Computed values

compound	space group	system	theory	remark	result
rhombohedral Bi2Se3 (0001) covered by hexagonal Ru (0001)	-	-	r²SCAN+rVV10 with HSE06 band edges	this method failed a lab check: a barrier's change between two metals on one substrate	barrier height ΦBp 1.15 eV
Cd2HgZn3Se6	P3m1	-	MACE-MPA-0+D3(BJ) (machine-learned potential)	-	lowest zone-centre optic mode frequency (negative when imaginary) 17.10 cm^-1
TeOF2	P21	-	HSE	-	theoretical band gap 5.78 eV
Ag6ZnIn	R-3	-	r²SCAN	-	number of electrons in occupied 5p states per In atom 2.7; occupied In 5p band center relative to the Fermi level -3.24 eV
Y2Ir4Ga3Al	P-4m2	-	r²SCAN	-	mean Bader basin volume V_Bader of Y 15.2 Å³; mean Bader basin volume V_Bader of Ir 25.6 Å³; mean Bader basin volume V_Bader of Ga 13.2 Å³; mean Bader basin volume V_Bader of Al 6.8 Å³
TiMo5IrAg	Pmm2	Cd substituting for Ag, 1 in 4	LDA	doubtful: it includes the strain energy of another functional's geometry	substitution energy E_sub -0.07 eV
Ca3W3N5	P-1	-	r²SCAN	-	electronic density of states at the Fermi level N(EF) 0.20 per eV per atom
(11-1)-oriented RbMnF4·H2O surface	C2/c	terminated by H over Rb, from the bulk band edges	r²SCAN+U	-	surface electron affinity (EA) 3.38 eV